First-principles data

Within LDA force theorem, mean field, L10 FeNi in P4/mmm (transition: Curie) is found to have a TC (MFA, magnetic force theorem) of 1342 K.

Co3PdN in Pm-3m (transition: Curie) was studied in PBE force theorem, mean field, where its TC (MFA, magnetic force theorem) equals 971 K.

Y2Co15Cu2 in R-3m (transition: Curie) was studied in PBE force theorem, mean field, where its TC (MFA, magnetic force theorem) equals 1380 K.